First-principles data

Q: What does PBE+U give for monoclinic Rb₂V₆O₁₃ [C2/m]?
A: The conventional cell volume (42 atoms) is 552.7 Å³.

Q: What does r²SCAN give for Na4SrLa3Ta2V6O24 [P1]?
A: The conventional cell volume is 456.8 Å³ and the number of atoms in the cell is 40.

Task: estimate the PET-OMat-S (machine-learned potential) result for orthorhombic ZnGeN2 [Pna21].
Answer: conventional cell volume (Z = 4) 187.9 Å³

Task: estimate the GGA-PBEsol result for rhombohedral TiNb₅B₃ [R3].
Answer: conventional cell volume (hexagonal axes, 27 atoms) 384.0 Å³

Q: What does MACE-MPA-0 (machine-learned potential) give for Mn14FeCo [P4/mmm]?
A: The conventional cell volume is 177.2 Å³, the number of atoms in the cell is 16 and the volume per atom is 11.07 Å³.

Task: estimate the rVV10 result for trigonal B₂NSb [P3̄m1].
Answer: conventional cell volume (8 atoms) 106.4 Å³

Q: What does r2SCANh give for tetragonal AuGaCl₄ [I4̄]?
A: The conventional cell volume (Z = 2) is 332.9 Å³.

Q: What does r2SCAN+rVV10 give for marcasite-type osmium diphosphide?
A: The conventional cell volume (Z = 2) is 88.20 Å³.

Q: What does PET-OMat-S (machine-learned potential) give for monoclinic ZrTi₃N₄ [C2/m]?
A: The conventional cell volume is 164.8 Å³, the number of formula units Z is 2 and the volume per atom is 10.30 Å³.

Task: estimate the LDA result for tetragonal Ba₂CaMoO₆ [I4/m].
Answer: conventional cell volume 281.4 Å³, number of atoms in the cell 20 and volume per atom 14.07 Å³

Q: What does r²SCAN give for Sc3In3Ga2N8 [P2/m]?
A: The conventional cell volume is 182.2 Å³, the number of atoms in the cell is 16 and the volume per atom is 11.39 Å³.

Task: estimate the GGA-PBEsol result for FrCdICl2 [P4/mmm].
Answer: conventional cell volume (5 atoms) 164.2 Å³

Q: What does GGA-PBEsol give for hexagonal Mn₂Ir₃Ge [P6₃/mmc] (remark: not the ground state)?
A: The conventional cell volume (Z = 2) is 181.0 Å³.

Q: What does HSE give for LaYIrO5 [C2/m]?
A: The conventional cell volume is 454.1 Å³, the number of atoms in the cell is 32 and the volume per atom is 14.19 Å³.

Task: estimate the r²SCAN result for orthorhombic InSbSe [Pbam].
Answer: conventional cell volume (24 atoms) 766.3 Å³

Task: estimate the GGA-PBEsol result for CaMgGe [F-43m].
Answer: conventional cell volume 303.7 Å³ and number of formula units Z 4

Task: estimate the r²SCAN result for Ti2NbN3 [I4/mmm].
Answer: conventional cell volume 119.7 Å³, number of formula units Z 2 and volume per atom 9.973 Å³

Q: What does SG4 give for cubic BaSrCoVO₆ [F4̄3m]?
A: The conventional cell volume (Z = 4) is 445.2 Å³.

Q: What does PET-OMAD-S+D3(BJ) (machine-learned potential) give for triclinic I₂Cl [P1]?
A: The conventional cell volume (Z = 2) is 203.7 Å³ and the volume per atom is 33.96 Å³.

Task: estimate the MACE-MPA-0 (machine-learned potential) result for CoV2RuO6 [R3].
Answer: conventional cell volume (hexagonal axes, 30 atoms) 317.0 Å³ and volume per atom 10.57 Å³

Task: estimate the r²SCAN result for monoclinic InGa₄BP₆ [Cm].
Answer: conventional cell volume (Z = 2) 471.1 Å³ and volume per atom 19.63 Å³

Q: What does r²SCAN give for tetragonal Er₅Pt₃ [I4/mcm]?
A: The conventional cell volume is 727.7 Å³, the number of atoms in the cell is 32 and the volume per atom is 22.74 Å³.

Q: What does r²SCAN give for In4As3Sb [R3m]?
A: The conventional cell volume (hexagonal axes) is 723.4 Å³ and the number of formula units Z is 3.

Task: estimate the GGA-PBEsol result for orthorhombic CaPb₂Te₃ [Immm].
Answer: conventional cell volume (Z = 2) 393.2 Å³

Task: estimate the HSE result for chalcopyrite CdSnSb₂.
Answer: conventional cell volume (Z = 4) 558.2 Å³

Task: estimate the EAM (force field) result for rhombohedral AgCuAl₂ [R3m].
Answer: conventional cell volume (hexagonal axes, 12 atoms) 188.0 Å³

Q: What does LDA give for tetragonal ZrTi₂C₃ [I4/mmm]?
A: The conventional cell volume is 129.1 Å³ and the number of formula units Z is 2.

Task: estimate the r2SCAN+rVV10 result for triclinic CdIn₁₀SnTe₁₂Se₆ [P1].
Answer: conventional cell volume 997.5 Å³, number of formula units Z 1 and volume per atom 33.25 Å³

Task: estimate the GGA-PBEsol result for tetragonal Hf₃ZrO₈ [I4̄2m].
Answer: conventional cell volume 260.8 Å³, number of formula units Z 2 and volume per atom 10.87 Å³

Q: What does HSE give for Cs3OI [Pm-3m]?
A: The conventional cell volume is 206.0 Å³ and the number of formula units Z is 1.

Q: What does r²SCAN give for monoclinic K₃Lu₂Cu₃S₆ [C2/m]?
A: The conventional cell volume (28 atoms) is 622.2 Å³ and the volume per atom is 22.22 Å³.

Task: estimate the r²SCAN result for monoclinic CuAlSSe [Cc].
Answer: conventional cell volume (16 atoms) 318.5 Å³ and volume per atom 19.90 Å³